Crystal	Space group	Functional	Result
GaBiO2Te	I4mm	PBE	cell volume V (Z = 2) 183.5 Å³
La6C2BiSb	Fm-3m	MACE-MPA-0 (machine-learned potential)	volume of the unit cell 1092 Å³; number of formula units Z 4; volume per atom 27.29 Å³
Mo3Ti2Nb	Amm2	HISS	volume of the unit cell 191.8 Å³; number of atoms in the cell 12
Ir4Ba3Ge4	I-43m	r2SCAN	unit cell volume 486.4 Å³; number of atoms in the cell 22
TaWNb2	F-43m	PBEsol	conventional cell volume 271.4 Å³; number of atoms in the cell 16
YPt4Cd	F-43m	r2SCAN	unit cell volume 432.7 Å³; number of atoms in the cell 24
SrIn2Ag3	P6/mmm	r2SCAN	cell volume (6 atoms) 140.9 Å³; volume per atom 23.48 Å³
pyrite-type OsS2	Pa-3	PET-MAD-S 1.6 (machine-learned potential)	cell volume (Z = 4) 179.5 Å³; volume per atom 14.96 Å³
Pb2BiNbO6	R3	rev-vdW-DF2	volume of the conventional unit cell (hexagonal axes) 481.4 Å³; number of formula units Z 3; volume per atom 16.05 Å³
BaPd2CTe	P4mm	PET-MAD-S 1.6 (machine-learned potential)	unit-cell volume 106.8 Å³; number of atoms in the cell 5
SrYAuSTe2	Cmcm	r2SCAN	cell volume V 665.1 Å³; number of atoms in the cell 24; volume per atom 27.71 Å³
AgAu2	P-3m1	PBEsol	unit-cell volume (3 atoms) 50.54 Å³